HfRuSi (P$\bar{6}$m2); GGA-PBEsol; unit cell volume: 47.01 Å³; number of formula units Z: 1